First-principles data

- MgGa2SiN4 (I-42m): optB86b-vdW total spin moment per formula unit 0.00 μB
- trigonal Tb8P2S7 (P-31m, #162): r2SCAN meta-GGA (remark: 4f moments left out) total spin moment per formula unit 0.00 μB
- CaInBr3 (Cmcm): vdW-DF-cx total spin moment per formula unit 0.00 μB
- rhombohedral antimony selenide: r2SCAN+rVV10 total spin moment per formula unit 0.00 μB